Sr2Sc2Sb2S [I4/mmm] by r2SCAN+rVV10 -> Fermi-level density of states 0.72 per eV per atom
Pb$_2$CdOsO$_6$ [P2$_1$/c, no. 14] by r2SCAN -> magnetic moment at the Os site 0.97 μ_B